DFT results

Crystal; Symmetry; Method; Remark; Result
TiZrSr2O6; P4/mmm; PBEsol; -; "cell volume 129.7 Å³; number of formula units Z 1; volume per atom 12.97 Å³"
spinel hafnium(IV) nitride; -; PET-MAD-S 1.6+D3(BJ) (machine-learned potential); -; "cell volume 727.1 Å³; number of formula units Z 8; volume per atom 12.98 Å³"
AlGa2Ni4B2; P4/mmm; PBE; -; "cell volume 194.0 Å³; number of formula units Z 2"
KCuC2; P4/mmm; PBEsol+D3; -; cell volume (4 atoms) 85.56 Å³
AlLiKRbAs2; Pbcm; HSE06+D3; -; cell volume (Z = 4) 571.4 Å³
As2O5; P212121; optB88-vdW; -; "cell volume (28 atoms) 351.4 Å³; volume per atom 12.55 Å³"
Al2Ga4SbAs5; P3m1; MACE-MPA-0 (machine-learned potential); -; cell volume (12 atoms) 294.4 Å³
ZrPbS3; Pnma; r2SCAN; -; cell volume (Z = 4) 469.4 Å³
Na4Ni2Si23; P42/mmc; HSE06; -; "cell volume 1073 Å³; number of formula units Z 2; volume per atom 18.50 Å³"
Sc3SeS2; C2/m; PBEsol; -; "cell volume (12 atoms) 215.6 Å³; volume per atom 17.97 Å³"
MnYF5; C2/c; r2SCAN+U; -; cell volume (Z = 4) 434.0 Å³
Sc2CaSi2; P4mm; PET-OMAD-S+D3(BJ) (machine-learned potential); -; "cell volume 138.4 Å³; number of atoms in the cell 5"
Zn31SnO16S16; C2; r2SCANh; -; "cell volume 1970 Å³; number of formula units Z 2"
Cr3Hf2Ta2O12; C2/m; PBE; -; "cell volume 462.1 Å³; number of atoms in the cell 38"
LaIr2GeAs; P4/nmm; r2SCAN; -; "cell volume 187.8 Å³; number of formula units Z 2; volume per atom 18.78 Å³"
calcium nickel nitride; P4/mmm; MACE-MPA-0 (machine-learned potential); -; cell volume (Z = 1) 44.71 Å³
GaCuI3Br; Cm; PBE+D3(BJ); -; "cell volume 353.9 Å³; number of atoms in the cell 12; volume per atom 29.49 Å³"
Cu3MgPd2; P4/mmm; BEEF-vdW; -; "cell volume 87.58 Å³; number of atoms in the cell 6"
tetragonal rutile tin dioxide; -; PET-OMAD-S (machine-learned potential); -; "cell volume (Z = 2) 73.08 Å³; volume per atom 12.18 Å³"
Li4Ni3MnP4O16; Pm; r2SCAN+U; -; "cell volume 281.4 Å³; number of formula units Z 1"
Ti3Co4; I4/mmm; EAM (force field); -; "cell volume 191.9 Å³; number of formula units Z 2"
Sr2Li3I7; C2/m; r2SCAN+rVV10; -; "cell volume 787.0 Å³; number of formula units Z 2"
PtNiCoSc3; I4/mmm; HSE06; doubtful; "cell volume 403.5 Å³; number of formula units Z 4; volume per atom 16.81 Å³"
TaNbWC3; P3m1; PET-OMAD-S (machine-learned potential); -; "cell volume (Z = 1) 64.44 Å³; volume per atom 10.74 Å³"